First-principles data

At the r2SCAN+rVV10 with HSE06 band edges level, Se-site F in CdCu2GeTeSe3 (space group Cm) (2a site at (0.89, 0, 0.75)) shows a transition level ε(1+/1−) measured from the VBM of 0.44 eV and a transition level ε(1+/1−) measured down from the CBM of 0.35 eV.
According to r2SCAN meta-GGA, Rh3PdPt4 (space group I4/mmm) has a partial DOS of Rh 4d states at EF per eV and Rh atom of 1.81, a partial DOS of Pd 4d states at EF per eV and Pd atom of 1.00 and a partial DOS of Pt 5d states at EF per eV and Pt atom of 1.15.
According to r2SCAN meta-GGA, Fe4CaSb12 (space group Im-3) has a DOS(EF) of 0.25 per eV per atom.
According to r2SCAN meta-GGA, In4IrRhBa2 (space group Amm2) has a partial DOS of Ba 5d states at EF per eV and Ba atom of 0.30, a partial DOS of Rh 4d states at EF per eV and Rh atom of 0.41, a partial DOS of Ir 5d states at EF per eV and Ir atom of 0.46, a partial DOS of In 5s states at EF per eV and In atom of 0.043 and a partial DOS of In 5p states at EF per eV and In atom of 0.42.
According to HSE06 hybrid DFT, AlSc2F9 (space group P-3m1) has an ε_inf of 1.96, an index of refraction (n) of 1.40, a birefringence magnitude of 0.001, a sub-gap reflectivity R of 0.028 and an electronic polarizability volume of 10.2 Å³ per formula unit.
At the r2SCAN+rVV10 level, Bi3SbTe6 (space group R-3m) shows a Sb quadrupolar coupling constant CQ (absolute value) of 6.67 MHz and a highest NQR transition frequency for Sb of 2.00 MHz.
According to r2SCAN meta-GGA, GaV6Sb (space group Pm-3) has an enthalpy of formation of -0.23 eV/atom.
At the HSE06 hybrid DFT level, Si-site W in sinoite (disilicon dinitride oxide) shows a transition level ε(1−/2−) measured from the VBM of 5.01 eV, a transition level ε(1−/2−) measured down from the CBM of 1.57 eV, a transition level ε(2−/3−) measured from the VBM of 5.93 eV and a transition level ε(2−/3−) measured down from the CBM of 0.66 eV.
According to r2SCAN+SOC, negative charge carriers (e⁻) in Zn2MgTe3 (space group Cc) has a Seebeck coefficient α for a doping density of 1e+18/cm³ at room temperature of -252 μV/K, a Seebeck coefficient α for a doping density of 1e+19/cm³ at room temperature of -93 μV/K and a Seebeck coefficient α for a doping density of 1e+20/cm³ at room temperature of -59 μV/K.
According to r2SCAN meta-GGA, Cu4PtPd15 (space group P4/mmm) has a DOS(EF) of 1.12 per eV per atom.
At the r2SCAN+rVV10 level, Pr9Sb5O5 (space group P4/n) shows a CIE L* of 67, an a* (CIELAB colour) of -4, a CIELAB b* (+ yellow, − blue) of 3 and a CIELAB chroma of 4.
At the r2SCAN+rVV10 level, R3m MoS2(0001) on P6322 CaTa4O11(10-12) shows a work per unit area to separate the interface into two free surfaces of 0.385 J/m2.
According to r2SCAN meta-GGA, WTiB (space group Cmcm) has a CIE L* of 77, an a* (CIELAB colour) of 1, a CIELAB b* (+ yellow, − blue) of 0.00 and a CIELAB chroma of 1.
According to DD-RSH-CAM, Ge on Zn's site in chalcopyrite ZnGeAs2 (space group I-42d) has a transition level ε(2+/1+) measured from the VBM of 0.87 eV, a transition level ε(2+/1+) measured down from the CBM of 0.31 eV, a transition level ε(1+/0) measured from the VBM of 1.08 eV and a donor ionization energy (1+/0) of 0.09 eV.
According to r2SCAN meta-GGA, AlGa3Sc4 (space group Pmm2) has an elastic constant C11 of 97.2 GPa, an elastic constant C12 of 71.8 GPa, an elastic constant C13 of 49.3 GPa, an elastic constant C22 of 126 GPa, an elastic constant C23 of 41.7 GPa and an elastic constant C33 of 176 GPa.
At the r2SCAN+SOC level, negative charge carriers (e⁻) in Ag2BaSiTe3Se (space group P1) (remark: The undoped crystal's own electrons and holes change the coefficient by 10 μV/K or more up to 10¹⁸ per cm³ at 300 K, up to 10¹⁹ at 600 K and up to 10¹⁹ at 900 K, and the second set's often at heavier doping and lower temperature too. Those values, of which some even have their sign reversed, hang on the gap, and on giving electrons and holes the same relaxation time. r2SCAN usually makes a gap too narrow. HSE06 gives these bands a gap of 0.55 eV) shows a Seebeck coefficient α for a doping density of 1e+18/cm³ at 900 K of 8 μV/K, a Seebeck coefficient α for a doping density of 1e+19/cm³ at 900 K of -117 μV/K and a Seebeck coefficient α for a doping density of 1e+20/cm³ at 900 K of -157 μV/K.